[r2SCAN] Na3ScF6 in P21/c: unit-cell volume (20 atoms) = 256.0 Å³
[r2SCAN] Ba2ZnF6 in I4/mmm: volume of the unit cell = 271.3 Å³, number of formula units Z = 2
[MS1] Tl2NiBr5 in I4mm: unit cell volume (Z = 2) = 541.2 Å³
[LDA] PdNi2InSb in P3m1: conventional cell volume (5 atoms) = 78.10 Å³
[r2SCAN] ZrPtSn in P-62m: unit cell volume = 179.3 Å³, number of atoms in the cell = 9
[PBE0] Sr2InNbO6 in P21/c: conventional cell volume = 266.6 Å³, number of formula units Z = 2, volume per atom = 13.33 Å³
[rigid-ion Morse (force field)] zincblende CaO: unit cell volume (8 atoms) = 148.6 Å³
[r2SCANh] Ge2SnS3 in P-3m1: volume of the unit cell (6 atoms) = 126.1 Å³
[r2SCAN] Co2Ir2Ni in Cm: cell volume (Z = 2) = 123.6 Å³
[RPBE] RuPdGe2 in Pmn21: unit cell volume (Z = 2) = 127.5 Å³
[EAM (force field)] Zr2TiCo3Cu6 in Fmmm (remark: doubtful: it relaxed to a cell whose proportions differ from the given one's by over 8%): unit cell volume = 638.4 Å³, number of formula units Z = 4
[r2SCAN+D4] Rb2SCl4I2 in I4/mmm: unit-cell volume = 567.0 Å³, number of atoms in the cell = 18
[TPSS] BaAlO3 in Pm-3m: unit-cell volume (5 atoms) = 60.03 Å³
[PBE] ordered PbZr0.5Hf0.5O3 in P4mm: unit cell volume (10 atoms) = 147.9 Å³, volume per atom = 14.79 Å³
[CHGNet 0.3.0+D3(BJ) (machine-learned potential)] C12H8AgN5O3 in C2: volume of the conventional unit cell (Z = 2) = 625.7 Å³, volume per atom = 10.79 Å³
[r2SCAN] Ag5Zn2F12 in C2/m: unit cell volume = 530.5 Å³, number of atoms in the cell = 38
[r2SCAN+rVV10] Cs2GeS4 in C2/m: conventional cell volume = 888.4 Å³, number of formula units Z = 4
[optB88-vdW] Cs2ZnGe3Se8 in P212121: conventional cell volume (Z = 4) = 1709 Å³
[HSE12] TiNH in F-43m: unit cell volume (Z = 4) = 99.16 Å³, volume per atom = 8.264 Å³
[PET-OMat-S (machine-learned potential)] YLaAl4 in F-43m: volume of the conventional unit cell = 516.5 Å³, number of atoms in the cell = 24
[PBE] Ba3Ca2Bi3 in P-4m2: unit-cell volume = 335.3 Å³, number of atoms in the cell = 8
[r2SCAN] K3AuGe4 in Pmmn: volume of the unit cell (16 atoms) = 485.1 Å³
[r2SCAN] La3NiO4 in P3m1: unit cell volume (Z = 9) = 1190 Å³
[PBEsol] Ge2HfTiO6 in Amm2: volume of the unit cell = 258.3 Å³, number of formula units Z = 2